Calculated properties

In7 Pd4 Sr3 [No. 12]
functional: r²SCAN
volume of the conventional unit cell: 665.0 Å³
number of atoms in the cell: 28

Hf1 S3 Sn1 [No. 62]
functional: r2SCAN+rVV10
volume of the conventional unit cell: 473.6 Å³
number of atoms in the cell: 20

K3 Sb1 Te4 [No. 217]
functional: vdW-DF-C09
volume of the conventional unit cell: 575.6 Å³
number of atoms in the cell: 16

Ge2 Os1 [No. 12]
functional: revTPSS
volume of the conventional unit cell: 185.0 Å³
number of formula units Z: 4